First-principles data

Crystal  Space group  Functional  Result
Y2Ge2O7  No. 12  r2SCAN meta-GGA  average QTAIM charge of Y 2.30 e; average QTAIM charge of Ge 2.52 e; average QTAIM charge of O -1.38 e
Sr6AmO8  No. 225  r2SCAN meta-GGA  average QTAIM charge of Sr 1.56 e; average QTAIM charge of Am 2.20 e; average QTAIM charge of O -1.44 e